Compound & Space group & Functional & Result \\
\hline
MgBe2Te3 & Cc & r²SCAN+rVV10 shifted to the HSE06 gap & static refractive index n(0) 2.50; high-frequency relative permittivity 6.27; n at 589 nm 2.65; Δn (long-wavelength limit) 0.013; birefringence at a wavelength of 589 nm 0.016; Abbe number (νd) 14 \\
barium lanthanum iron oxide (Ba2LaFe3O9) & P-3m1 & r²SCAN+U shifted to the HSE06 gap & static refractive index n(0) 3.90; high-frequency relative permittivity 15.2; n at 589 nm 2.02; Δn (long-wavelength limit) 1.110; birefringence at a wavelength of 589 nm 0.249; optical absorption edge at 1 μm⁻¹ (direct transitions only) 0.67 eV \\
C13H12BrCl2NO5 & P-1 & r²SCAN+rVV10 shifted to the HSE06 gap & static refractive index n(0) 1.77; high-frequency relative permittivity 3.13; n at 589 nm 1.82; Δn (long-wavelength limit) 0.314; birefringence at a wavelength of 589 nm 0.368; Abbe number (νd) 18 \\
potassium calcium iodide (K6CaI8) & Fm-3m & r²SCAN+rVV10 shifted to the HSE06 gap & static refractive index n(0) 1.73; high-frequency relative permittivity 2.99; n at 589 nm 1.77; Abbe number (νd) 26; optical absorption edge at 1 μm⁻¹ (direct transitions only) 5.15 eV; calculated absorption onset energy minus bandgap 0.01 eV \\
magnesium titanium oxide (MgTi3O6) & R-3 & r²SCAN+U shifted to the HSE06 gap & static refractive index n(0) 2.68; high-frequency relative permittivity 7.19; Δn (long-wavelength limit) 0.971; birefringence at a wavelength of 589 nm 0.760; optical absorption edge at 1 μm⁻¹ (direct transitions only) 1.72 eV; calculated absorption onset energy minus bandgap 0.04 eV \\
potassium zinc cobalt fluoride (K2ZnCoF6) & P4/mmm & r²SCAN+U shifted to the HSE06 gap & static refractive index n(0) 1.49; high-frequency relative permittivity 2.23; n at 589 nm 1.50; Δn (long-wavelength limit) 0.003; birefringence at a wavelength of 589 nm 0.004; Abbe number (νd) 80 \\
cesium potassium osmium oxide (CsK2OsO4) & I-4m2 & r²SCAN shifted to the HSE06 gap & static refractive index n(0) 1.91; high-frequency relative permittivity 3.66; n at 589 nm 1.99; Δn (long-wavelength limit) 0.312; birefringence at a wavelength of 589 nm 0.373; optical absorption edge at 1 μm⁻¹ (direct transitions only) 2.72 eV \\
sodium calcium plutonium sulfide (Na2Ca3PuS6) & C2/m & r²SCAN shifted to the HSE06 gap & static refractive index n(0) 2.25; high-frequency relative permittivity 5.05; n at 589 nm 2.35; Δn (long-wavelength limit) 0.139; birefringence at a wavelength of 589 nm 0.029; optical absorption edge at 1 μm⁻¹ (direct transitions only) 1.95 eV \\